{"formula": "CaNi2SiAs", "sg": "I4mm", "xc": "r²SCAN", "NN Ni–Si separation [Å]": 2.28, "NN Ni–As separation [Å]": 2.37, "NN Ca–As separation [Å]": 3.07}
{"formula": "BaPdAl", "sg": "P4/nmm", "xc": "r²SCAN+rVV10", "NN Pd–Al separation [Å]": 2.54, "NN Ba–Pd separation [Å]": 3.37}
{"formula": "CaPt4Si12", "sg": "Im-3", "xc": "r²SCAN", "first-neighbor distance r(Si–Si) [Å]": 2.39, "NN Pt–Si separation [Å]": 2.43, "NN Ca–Si separation [Å]": 3.23}
{"formula": "Sc6Pd5Bi", "sg": "Immm", "xc": "r²SCAN", "NN Sc–Pd separation [Å]": 2.77, "NN Sc–Bi separation [Å]": 2.98}
{"formula": "Cs2TlCl5", "sg": "Pnma", "xc": "r²SCAN+rVV10", "NN Tl–Cl separation [Å]": 2.51, "NN Cs–Cl separation [Å]": 3.51}
{"formula": "LiFeP2O7", "sg": "P21", "xc": "r²SCAN+U", "NN P–O separation [Å]": 1.51, "NN Li–O separation [Å]": 1.94, "NN Fe–O separation [Å]": 1.96}
{"formula": "Ca3Pd2Ga4", "sg": "C2/m", "xc": "r²SCAN", "NN Pd–Ga separation [Å]": 2.49, "NN Ca–Ga separation [Å]": 3.10}
{"formula": "Ra2HgF6", "sg": "Immm", "xc": "r²SCAN", "NN Hg–F separation [Å]": 2.40, "NN Ra–F separation [Å]": 2.69}
{"formula": "Y4MgAl2", "sg": "R-3m", "xc": "r²SCAN", "NN Y–Al separation [Å]": 3.04, "NN Y–Mg separation [Å]": 3.23}
{"formula": "La5RhGa2", "sg": "Pbam", "xc": "r²SCAN", "NN La–Rh separation [Å]": 2.74, "NN La–Ga separation [Å]": 3.21}
{"formula": "Ac4RhPtBr2", "sg": "P2/m", "xc": "r²SCAN+rVV10", "NN Ac–Rh separation [Å]": 2.96, "NN Ac–Pt separation [Å]": 3.00, "NN Ac–Br separation [Å]": 3.51}
{"formula": "SrMgRhSn2", "sg": "P4/nmm", "xc": "r²SCAN", "NN Rh–Sn separation [Å]": 2.62, "NN Mg–Sn separation [Å]": 2.96, "NN Sr–Sn separation [Å]": 3.52}
{"formula": "La5Co2Sb", "sg": "I4/mcm", "xc": "r²SCAN", "NN La–Co separation [Å]": 2.91, "NN La–Sb separation [Å]": 3.47}
{"formula": "Sc4ZrO", "sg": "C2/c", "xc": "r²SCAN", "NN Sc–O separation [Å]": 2.23, "NN Sc–Zr separation [Å]": 3.17}
{"formula": "LaAg4Al8", "sg": "I4/mmm", "xc": "r²SCAN", "first-neighbor distance r(Al–Al) [Å]": 2.66, "NN Ag–Al separation [Å]": 2.69, "NN La–Al separation [Å]": 3.26}
{"formula": "Ba2MnAlS5", "sg": "Cmc21", "xc": "r²SCAN+rVV10", "NN Al–S separation [Å]": 2.20, "NN Mn–S separation [Å]": 2.29, "NN Ba–S separation [Å]": 3.07}
{"formula": "SrLaNi2P2", "sg": "P-3m1", "xc": "r²SCAN", "NN Ni–P separation [Å]": 2.29, "NN La–Ni separation [Å]": 3.07, "NN Sr–P separation [Å]": 3.17}
{"formula": "C10H8CuN2O6V2", "sg": "P-1", "xc": "r²SCAN+rVV10", "NN H–C separation [Å]": 1.08, "NN N–C separation [Å]": 1.33, "NN V–O separation [Å]": 1.61, "NN Cu–O separation [Å]": 1.90}
{"formula": "TmRh2Ge2", "sg": "I4/mmm", "xc": "r²SCAN", "NN Rh–Ge separation [Å]": 2.43, "NN Tm–Ge separation [Å]": 3.14}
{"formula": "La3Cu2Al2", "sg": "Immm", "xc": "r²SCAN", "first-neighbor distance r(Cu–Cu) [Å]": 2.59, "NN Cu–Al separation [Å]": 2.65, "NN La–Cu separation [Å]": 3.13}
{"formula": "Pd5Pt2Au5", "sg": "C2/m", "xc": "r²SCAN", "first-neighbor distance r(Pt–Pt) [Å]": 2.77, "NN Pd–Au separation [Å]": 2.80, "first-neighbor distance r(Pd–Pd) [Å]": 2.80}
{"formula": "Mg6CuGa", "sg": "I4/mmm", "xc": "r²SCAN", "NN Mg–Cu separation [Å]": 2.79, "NN Mg–Ga separation [Å]": 2.79, "first-neighbor distance r(Mg–Mg) [Å]": 3.15}
{"formula": "Rb2MnSe3", "sg": "Cmcm", "xc": "r²SCAN+rVV10", "NN Mn–Se separation [Å]": 2.37, "NN Rb–Se separation [Å]": 3.44}
{"formula": "CsAcPo2", "sg": "R-3m", "xc": "r²SCAN+rVV10", "NN Ac–Po separation [Å]": 3.42, "NN Cs–Po separation [Å]": 3.89}
{"formula": "C13H8AgF3N2O3S2", "sg": "P-1", "xc": "r²SCAN+rVV10", "NN Ag–N separation [Å]": 2.17}
{"formula": "CaYIrPd", "sg": "F-43m", "xc": "r²SCAN", "NN Ca–Ir separation [Å]": 2.98, "NN Ca–Pd separation [Å]": 2.98, "NN Y–Ir separation [Å]": 2.98}
{"formula": "Y2CoTiO6", "sg": "P2_1/c", "xc": "r²SCAN+U", "NN Ti–O separation [Å]": 1.95, "NN Co–O separation [Å]": 2.09, "NN Y–O separation [Å]": 2.23}
{"formula": "Sc5Pd6Cu", "sg": "Immm", "xc": "r²SCAN", "NN Sc–Pd separation [Å]": 2.71, "NN Pd–Cu separation [Å]": 2.82}
{"formula": "Sr2CuAl7", "sg": "P-4m2", "xc": "r²SCAN", "first-neighbor distance r(Al–Al) [Å]": 2.59, "NN Cu–Al separation [Å]": 2.59, "NN Sr–Al separation [Å]": 3.34}
{"formula": "Hf4AuC2S", "sg": "P-6m2", "xc": "r²SCAN", "NN Hf–C separation [Å]": 2.28, "NN Hf–S separation [Å]": 2.64, "NN Hf–Au separation [Å]": 2.94}
{"formula": "KSrInAs2", "sg": "C2/m", "xc": "r²SCAN+rVV10", "NN In–As separation [Å]": 2.65, "NN Sr–As separation [Å]": 3.05, "NN K–As separation [Å]": 3.27}
{"formula": "MnAuSb2", "sg": "Pm", "xc": "r²SCAN", "NN Au–Sb separation [Å]": 2.85, "NN Mn–Sb separation [Å]": 2.86}